Compound & Symmetry & Functional & Mean linear thermal expansion at 300 K by HSE06 [10⁻⁶/K] & Mean linear thermal expansion from 300 to 1000 K by HSE06 [10⁻⁶/K] & Mean Grüneisen parameter at 300 K by HSE06 & Thermal pressure coefficient at 300 K by HSE06 [MPa/K] & Reuss bulk modulus at 300 K by HSE06 [GPa] & Heat capacity at constant pressure at 300 K by HSE06 [J/(mol K)] \\
\hline
YScSiO$_{5}$ & C2/c & first-order quasi-harmonic phonons in HSE06 (with r2SCAN's k-mesh correction) & 5.5 & 6.8 & 0.90 & 2.10 & 126.3 & 141.6 \\